DFT results

| Crystal | System | Theory | Remark | Result |
|---|---|---|---|---|
| a-O60La40 | Zn_La center, average over sites, Fermi level at the valence band maximum, relative to hcp Zn and double-hcp La metals | r²SCAN | the same calculation in HSE06 failed its lab check; a learned potential made the glass | formation energy of the 0 charge state 6.96 eV; formation energy of the -1 charge state 7.12 eV |
| a-O66.67Zr33.33 | Au_Zr center, site average, E_F − E_V = 0, elemental references: fcc Au, omega-phase Zr | r²SCAN | the same calculation in HSE06 failed its lab check; a learned potential made the glass | formation energy of the 0 charge state 12.49 eV; formation energy of the -1 charge state 13.06 eV; formation energy of the -2 charge state 15.31 eV; formation energy of the -3 charge state 17.09 eV |
| a-O63.64La18.18Hf18.18 | H_O center, site-averaged, electron reservoir at the VBM and atomic reservoirs of H2 and O2 molecules | HSE06 | this method failed its lab check; a learned potential made the glass | formation energy of the +1 charge state 0.95 eV |
| a-Si40N40O20 | Eu_Si center, mean over sites, Fermi level at the valence band's top, against distorted bcc Eu and Si | r²SCAN | the same calculation in HSE06 failed its lab check in oxides; a learned potential made the glass | formation energy of the 0 charge state 2.55 eV; formation energy of the -1 charge state 3.29 eV; formation energy of the -2 charge state 6.12 eV |
| a-O45.45Hf18.18Si18.18N18.18 | K_i center, averaged over sites, E_F = E_VBM, μ_K from bcc K | r²SCAN | the same calculation in HSE06 failed its lab check in oxides; a learned potential made the glass | formation energy of the +1 charge state -3.30 eV; formation energy of the 0 charge state -0.37 eV |
| a-O66.67Si33.33 | Tl_Si center, averaged over sites, E_F − E_v = 0, reservoirs hcp Tl and elemental Si | r²SCAN | the same calculation in HSE06 failed its lab check; a learned potential made the glass | formation energy of the 0 charge state 9.63 eV; formation energy of the -1 charge state 10.94 eV; formation energy of the -2 charge state 16.35 eV |